compound  space group  functional  result
Eu2CdP2  Cmc21  r2SCAN+rVV10  energy above the ground-state hull 0.0 meV/atom; cohesive energy per atom 3.78 eV atom⁻¹; Fermi-level density of states 0.12 per eV per atom; bare Sommerfeld coefficient 1.40 mJ/(mol K²); crystallographic density Dx 6.40 g/cm³
LuNi2O4  Fd-3m  r2SCAN  energy above the ground-state hull 160 meV/atom; cohesive energy per atom 5.53 eV atom⁻¹; Fermi-level density of states 0.53 per eV per atom; bare Sommerfeld coefficient 8.82 mJ/(mol K²); crystallographic density Dx 7.56 g/cm³
Ti4WC5  R-3m  r2SCAN  energy above the ground-state hull 48 meV/atom; cohesive energy per atom 7.27 eV atom⁻¹; Fermi-level density of states 0.20 per eV per atom; bare Sommerfeld coefficient 4.6 mJ/(mol K²); crystallographic density Dx 7.11 g/cm³; formation energy per atom including spin-orbit coupling -0.790 eV atom⁻¹
TlCe2Se6  Immm  r2SCAN+rVV10  energy above the ground-state hull 0.0 meV/atom; cohesive energy per atom 4.40 eV atom⁻¹; Fermi-level density of states 0.57 per eV per atom; bare Sommerfeld coefficient 12.06 mJ/(mol K²); crystallographic density Dx 6.25 g/cm³; formation energy per atom including spin-orbit coupling -1.360 eV atom⁻¹